Calculated properties

Formula  Space group  Functional  ν of the strongest IR band [cm⁻¹]  Maximum IR mode intensity [km/mol]  IR intensity summed over all modes [km/mol]  Highest longitudinal-optic (LO) polar mode frequency [cm⁻¹]
triclinic Ti₃TeO₈  P1  r²SCAN  669  4768  18235  963
low-temperature argyrodite Li₆AsS₅I  -  r²SCAN  433  449  4260  490
orthorhombic Ca₃TaN₃  Cmcm  r²SCAN  664  1448  5781  799
RbMgAsO4·6H2O  Pmn21  r2SCAN+rVV10 and r2SCAN  3163  4581  34186  3559
rhombohedral Zn₅TeSe₄  R3m  r²SCAN  194  682  1693  243
orthorhombic LuFeO3  Pnma  r2SCAN+U and HSE06  323  910  4838  676
orthorhombic Sr₄NF₅  Immm  r²SCAN  199  620  3578  473
Fe(BF4)F  C2/c  r2SCAN+U and HSE06  1043  745  2753  1152
triclinic TeSe₃O  P1  r2SCAN+rVV10 and r2SCAN  566  702  2603  660
triclinic Tl₂Co(H₂P₂O₇)₂·2H₂O  P1̄  r2SCAN+U and HSE06  2616  8707  37716  3438
rhombohedral CuMnF₆  R3̄  r2SCAN+U and HSE06  579  1554  2935  715
GeTe  Pnma  r2SCAN+rVV10 and r2SCAN  135  235  421  185
β-silver gallium oxide  -  r²SCAN  679  267  2080  762
monoclinic AgZnNi₂F₈  C2/m  r2SCAN+U and HSE06  402  706  2729  566
CuPt-ordered In₂AsP  R3m  r2SCAN+rVV10 and r2SCAN  293  560  1265  329
cubic BaTaF₇  Pa3̄  r²SCAN  541  525  2444  651